formula  symmetry  method  remark  magnetic moment [μB/formula unit]
Ca3N  P-3m1  PBEsol  -  0.00
manganese sulfide Mn9S8  Fm-3m  r²SCAN  -  0.00
intermetallic Ta4CoAl3  Cm  HSE06  another spin order may be lower  2.59
intermetallic TiTaRuCo  P4mm  LDA  -  0.00